Simulation summary

HfK₄O₄ [P1̄, #2]; DFT (r2SCAN); energy separation between the two highest valence bands 0.01 eV
SrPdO₅P [C2/c, #15]; DFT (r2SCAN); Sr 4d projected DOS at the Fermi level (states/eV per Sr atom) 0.018; Pd 4d projected DOS at the Fermi level (states/eV per Pd atom) 1.15; P 3p projected DOS at the Fermi level (states/eV per P atom) 0.002; O 2p projected DOS at the Fermi level (states/eV per O atom) 0.23
Ca₂Sr₁₃ [P1̄, #2]; DFT (r2SCAN); principal EFG component Vzz at the Ca site 0.23 ×10²¹ V/m²; quadrupole asymmetry parameter for calcium 0.51; modulus of the calcium nuclear quadrupole coupling e²Qq/h 0.227 MHz; highest ν_NQR(Ca) 0.047 MHz
Pd₂TiMg [Fm3̄m, #225]; DFT (r2SCAN); cell volume per atom 15.6 Å³ per atom
L12 CdPt₃; hybrid DFT (HSE06); lowest zone-center optical phonon frequency (negative if imaginary) 113.9 cm^-1
RbAlTi3O8 [Cm]; DFT (r2SCAN); effective mass of holes at 17° to the ab-plane normal 1.4 m_e; hole effective mass along b 2.6 m_e; mh* (17° from a) 2.9 m_e
CdCa₂Sb₂ [Pnma, #62]; r2SCAN+rVV10; G-modulus 25.7 GPa; Young modulus 62.9 GPa; Poisson ratio 0.22; calculated density 4.95 g/cm^3; inverse volume compressibility 34.0 GPa; A^U 0.81
PdPt2Ga2 [C2/m]; DFT (r2SCAN); minimum platinum–gallium bond distance d_min 2.51 Å; minimum palladium–gallium bond distance d_min 2.68 Å
InP₄N₇ [Pmn2₁, #31]; DFT (r2SCAN); centre wavenumber of the strongest Raman band 711 cm^-1; percentage share of the strongest Raman line in the spectrum's area 21; Raman efficiency (strongest line) 190 ×10⁻⁹ per cm per sr; combined scattering efficiency of all Raman-active modes 930 ×10⁻⁹ per cm per sr; mean ε∞ 4.90
AlLiK₂P₂ [Ibam, #72], Al vacancy; hybrid DFT (HSE06) (remark: further charges may be stable); transition level ε(3+/2+) measured from the VBM 0.40 eV; transition level ε(3+/2+) measured down from the CBM 2.25 eV; transition level ε(2+/+) measured from the VBM 0.88 eV; transition level ε(2+/+) measured down from the CBM 1.77 eV; transition level ε(+/-) measured from the VBM 0.95 eV; transition level ε(+/-) measured down from the CBM 1.69 eV
CuPdSbS3 [P212121], Pd vacancy, in the growth that favours it most; r2SCAN with HSE06 band edges; ΔEf(q = +2) with the Fermi energy at the VBM 1.42 eV; ΔEf(q = 0) with the Fermi energy at the VBM 1.50 eV; ΔEf(q = -2) with the Fermi energy at the VBM 2.39 eV
C₁₄H₁₇IO₃ [P1̄, #2]; r2SCAN+rVV10; electron DOS effective mass 10 m_e; CB effective density of states at 300 K 8.1e+20 cm⁻³; energy distance from the lowest conduction band to the next 0.00 eV; effective mass of holes 15 m_e; hole DOS effective mass 11 m_e; NV (300 K) 9.2e+20 cm⁻³